| compound | space group | theory | result |
|---|---|---|---|
| orthorhombic YCu4Ga | Cmmm | r2SCAN meta-GGA | density 7.63 g/cm³; energy above competing phases -10 meV/atom; cohesive energy 4.08 eV/atom; states at Fermi level 0.43 per eV per atom |
| Ca8Mg2Ni | C2/m | r2SCAN meta-GGA | elastic constant (C11) 31.2 GPa; elastic constant (C12) 17.6 GPa; elastic constant (C13) 16.4 GPa; elastic constant (C22) 40.0 GPa; elastic constant (C23) 13.1 GPa; elastic constant (C33) 39.1 GPa |
| tetragonal Ac2SnTe | I41/amd | r2SCAN+rVV10 | magnetic moment 0.0 μB per atom |
| monoclinic Ag2HfIrO5 | C2/m | r2SCAN meta-GGA | density 9.48 g/cm³; energy above competing phases 61 meV/atom; cohesive energy 5.29 eV/atom; states at Fermi level 0.18 per eV per atom |